Computed values

Au5GaSn [#123] by r²SCAN → ΔE_hull 91 meV atom⁻¹, cohesive energy (E_coh) 3.33 eV atom⁻¹, Fermi-level density of states 0.35 per eV per atom, bare linear specific-heat coefficient γb 5.74 mJ/(mol K²), density 14.61 g/cm^3, DFT+SOC formation energy -0.005 eV atom⁻¹